First-principles data

cubic double perovskite barium zinc tungstate; revPBE; E_f: -2.28 eV atom⁻¹
strontium scandium molybdenum oxide Sr2ScMoO6 [P-1, #2]; r2SCAN+U; ΔE to next VB (same spin): 1.55 eV
lanthanum indium germanide LaIn2Ge [P4/mmm, #123]; DFT (r2SCAN); occupation n_5d per La atom: 2.4; La 5d-band center vs. EF (occupied states): -2.49 eV; occupation n_4f per La atom: 0.2; La 4f-band center vs. EF (occupied states): -1.26 eV; occupation n_5s per In atom: 1.2; In 5s-band center vs. EF (occupied states): -5.22 eV
melt-quenched amorphous Si0.61Ti0.25Al0.08Zr0.06O1.96; r2SCAN+rVV10 (remark: a learned potential made the glass); material density: 2.82 g/cm3
nickel antimonide Ni5Sb2 [C2/m, #12]; DFT (r2SCAN); stiffness coefficient c44: 67.9 GPa; stiffness coefficient c55: 55.5 GPa; stiffness coefficient c66: 67.7 GPa; stiffness coefficient c15: -5.6 GPa; stiffness coefficient c25: -5.5 GPa; stiffness coefficient c35: 14.1 GPa
Pb2Ni(PO4)2 [P21/c, #14]; r2SCAN+U; stiffness coefficient c11: 113 GPa; stiffness coefficient c12: 46.9 GPa; stiffness coefficient c13: 41.7 GPa; stiffness coefficient c22: 130 GPa; stiffness coefficient c23: 54.3 GPa; stiffness coefficient c33: 111 GPa
KNaLaNbO5 [P4/nmm], La vacancy, in the growth that favours it most; r2SCAN with HSE06 band edges; formation energy (EF = Eg/2): 2.86 eV
La2Au4GeBi [P-3m1]; DFT (r2SCAN); E_f: -0.71 eV atom⁻¹
Ba2In2O5 (barium indium oxide) [P4/mmm, #123], conduction electrons; r2SCAN + spin-orbit coupling (remark: The undoped crystal's own electrons and holes change the coefficient by 10 μV/K or more up to 10¹⁸ per cm³ at 900 K, and the second set's often at heavier doping and lower temperature too. Those values hang on the gap, and on giving electrons and holes the same relaxation time. r2SCAN usually makes a gap too narrow. HSE06 gives these bands a gap of 1.45 eV); (S²σ/τ)_max at T = 300 K: 2.0 ×10¹⁰ W/(m K² s); (S²σ/τ)_max at T = 600 K: 5.4 ×10¹⁰ W/(m K² s); (S²σ/τ)_max at T = 900 K: 9.8 ×10¹⁰ W/(m K² s)
monolayer HfS3 stacked on monolayer HfSeS; r2SCAN+rVV10; interlayer binding energy: 15.1 meV/Å^2; vdW gap width: 3.36 Å; interface dipole Δ: -0.0750 eV
zirconium nitride Zr5N4 [Cmmm, #65], (100) face; DFT (r2SCAN); vacuum work function: 2.64 eV
cinnabar-type mercuric selenide, (11-20) face, top layer Hg, then 2 Se and 2 Hg, from the bulk band edges; hybrid DFT (HSE06); surface ionization potential: 5.81 eV; vs experiment: HgSe (F-43m): surface ionisation energy = 5.8 eV (photoelectric threshold)
Ca-Au-Bi compound Ca3Au2Bi3 [Cmcm, #63]; r2SCAN+rVV10; orbital-resolved DOS at EF for Ca 3d (eV⁻¹ per Ca atom): 0.20; orbital-resolved DOS at EF for Au 5d (eV⁻¹ per Au atom): 0.088; orbital-resolved DOS at EF for Bi 6s (eV⁻¹ per Bi atom): 0.025; orbital-resolved DOS at EF for Bi 6p (eV⁻¹ per Bi atom): 0.49
vanadium manganese cobalt silicide V2MnCo3Si2 [Pn-3m, #224]; DFT (r2SCAN); cell volume per atom: 11.1 Å^3/atom
PtGa2SiS6 [P21/c, #14]; HSE06+D3; E_f: -0.71 eV atom⁻¹
sodium gold antimonide Na2AuSb [Cmcm, #63]; r2SCAN + spin-orbit coupling (remark: The undoped crystal's own electrons and holes change the coefficient by 10 μV/K or more up to 10¹⁹ per cm³ at 600 K and up to 10¹⁹ at 900 K, and the second set's often at heavier doping and lower temperature too. Those values, of which some even have their sign reversed, hang on the gap, and on giving electrons and holes the same relaxation time. r2SCAN usually makes a gap too narrow. HSE06 gives these bands a gap of 0.53 eV); thermoelectric power of the undoped crystal parallel to the a axis at 300 K: -128 uV/K; thermoelectric power of the undoped crystal parallel to the a axis at 600 K: -172 uV/K; thermoelectric power of the undoped crystal parallel to the a axis at 900 K: -160 uV/K; intrinsic b-axis thermopower at 300 K: -257 uV/K; intrinsic b-axis thermopower at 600 K: -153 uV/K; intrinsic b-axis thermopower at 900 K: -76 uV/K
melt-quenched amorphous SnGaInOx (Sn:Ga:In = 56:23:21); r2SCAN+rVV10 (remark: a learned potential made the glass); minimum thermal conductivity κ_min at 300 K from the Cahill model: 0.94 W m⁻¹ K⁻¹; Cahill-Pohl minimum thermal conductivity at high temperature: 1.1 W m⁻¹ K⁻¹; compressional wave velocity: 5.16 km s⁻¹; transverse sound speed cT: 2.64 km s⁻¹
ruthenium zinc germanide Ru2ZnGe [Fm-3m, #225]; DFT (r2SCAN); magnetic moment: 0.10 μ_B/atom
barium zinc nickel oxide Ba2ZnNiO5 [P-6m2, #187]; r2SCAN+U; calculated band gap: 1.49 eV
thallium copper tin sulfide Tl2CuSnS4 [I-4, #82]; hybrid DFT (HSE06); maximum magnitude of the atomic-sphere moment μ(Cu): 0.45 μ_B
Mg-Zr-Al compound Mg3Zr4Al [P4/mmm, #123]; MACE-MPA-0 (machine-learned potential); stiffness matrix element C44: 70.95 GPa; Voigt-Reuss-Hill Poisson ratio ν_VRH: 0.368
AgGa3As2Se2 [P-4m2, #115]; Slack's formula on r2SCAN+rVV10's elastic constants; κ_lat at 300 K from Slack's equation: 2.6 W m⁻¹ K⁻¹
palladium indium germanide PdIn6Ge2 [P-62m, #189]; DFT (r2SCAN); bulk resistivity times mean free path along the axis where the product is largest: 13.1 ×10⁻¹⁶ Ω m²
HgTi2C [R-3m]; MS0; DOS within ~0.2 eV of EF: 0.459 states/eV per atom; average Fermi velocity: 3.909 10⁵ m/s